First-principles data

At the r2SCAN level, KPdPaS₃ [Cmcm, No. 63] shows an energy separation between the two highest valence bands of 0.00 eV. At the the study of doping limits (r²SCAN, against HSE06's band edges) level, Ga₂Te₃ [Cc, No. 9] shows an n-type dopability limit below the conduction-band minimum (CBM) of 0.17 eV, a p-type pinning level E_pin − E_VBM of -0.19 eV and a lower of the two doping limits, each measured into the gap from its band edge of -0.19 eV. According to r2SCAN, Ag2Zn3 [Immm] has a mean atoms-in-molecules (AIM) basin volume for Ag of 17.5 Å³ and a mean atoms-in-molecules (AIM) basin volume for Zn of 14.1 Å³. At the r²SCAN with HSE06 band edges level, V_Si in BaSiN₂ [Cmce, No. 64] (in the growth that favours it most) shows a formation energy in the -3 charge state with the Fermi level at the valence band maximum of 11.05 eV and a formation energy in the -4 charge state with the Fermi level at the valence band maximum of 13.30 eV. According to r²SCAN+U, FePd₃O₆ [Cmmm, No. 65] has a volume of 11.0 Å³ per atom. According to r²SCAN+rVV10, Y2AlTe [Cmcm] has an interband contribution to ε2 at 0.5 eV of 27, an interband contribution to ε2 at 0.75 eV of 21, an interband contribution to ε2 at 1 eV of 19, an interband contribution to ε2 at 1.25 eV of 17, an interband contribution to ε2 at 1.5 eV of 14 and an interband contribution to ε2 at 2 eV of 11. According to HSE06, CoTh₆Cl₁₅ [Im3̄m, No. 229] has a calculated direct band gap of 1.42 eV, a calculated Eg^SOC of 1.16 eV and a calculated spin-orbit-corrected direct band-gap energy of 1.16 eV. At the MACE-MPA-0 (machine-learned potential) level, Cᵢ× in Sr₂MgIr₄Ge₃ [P4̄m2, No. 115] (30-atom cell, from the pure elements) shows a defect formation energy of 1.33 eV. According to HSE06 + spin-orbit coupling, electron transport in SrZnCl₄ [I4₁/a, No. 88] has a maximum power factor per unit relaxation time (PF/τ) for Seebeck magnitudes ≥ 100 μV/K at 300 K of 2.6 ×10¹⁰ W/(m K² s) and a maximum power factor per unit relaxation time (PF/τ) for Seebeck magnitudes ≥ 100 μV/K at 600 K of 27 ×10¹⁰ W/(m K² s). At the r2SCAN level, YCm₃(PO₄)₄ [Cm, No. 8] shows an electron density-of-states effective mass of 34 m₀, a 300 K effective density of conduction-band states NC of 4.9e+21 per cm³, a ΔE to next CB (same spin) of 0.00 eV, an exchange splitting between the conduction band minima of the two spin channels of 0.09 eV, a hole eff. mass of 14 m₀ and a m*_DOS,h of 9.5 m₀. According to r2SCAN, Ru₆Al₄SiGe [C2/m, No. 12] (+1% uniaxial strain along [100]) has a largest Si–ligand distance in the first coordination shell of 2.589 Å and a ⟨ε⊥⟩ of -0.258 %. According to PBEsol, Ca2RhNi2 [Immm] (remark: without LO-TO splitting) has a highest-frequency Γ mode without LO–TO splitting of 256 cm-1.